Calculated properties

Ag2UF8 (I4/mmm, tetragonal) by r²SCAN → unit cell volume (22 atoms) 352.1 Å³
Al6As2PSb3 (P31m, trigonal) by PBE → unit cell volume (12 atoms) 314.4 Å³
CaRuO4 (I41/amd, tetragonal) by SevenNet-l3i5 (machine-learned potential) → unit cell volume 374.1 Å³, number of atoms in the cell 24
CuZn3O4 (P3m1, trigonal) by MACE-MPA-0 (machine-learned potential) → unit cell volume 98.17 Å³, number of formula units Z 1
Cd4SnSe5 (I4/mmm, tetragonal) by MACE-MPA-0 (machine-learned potential) → unit cell volume (Z = 2) 487.4 Å³
RbInCrSe3 (C2/m, monoclinic) by r2SCAN+rVV10 → unit cell volume 773.8 Å³, number of formula units Z 4, volume per atom 32.24 Å³
Ir3Au2 (R-3m) by r²SCAN → unit cell volume (hexagonal axes, 15 atoms) 232.2 Å³
BiRuO3 (R3c, rhombohedral) by SevenNet-l3i5 (machine-learned potential) → unit cell volume (hexagonal axes, 30 atoms) 384.1 Å³
BaNbP2O8 (P-3m1, trigonal) by r²SCAN → unit cell volume 176.4 Å³, number of atoms in the cell 12
K2SnGeBr6 (Pm, monoclinic) by r²SCAN → unit cell volume (10 atoms) 352.0 Å³
LiAuSb (P4/nmm, tetragonal) by r²SCAN → unit cell volume 134.7 Å³, number of atoms in the cell 6, volume per atom 22.46 Å³
C18H20CuN4O6 (P-1, triclinic) by r2SCAN+rVV10 → unit cell volume 455.2 Å³, number of formula units Z 1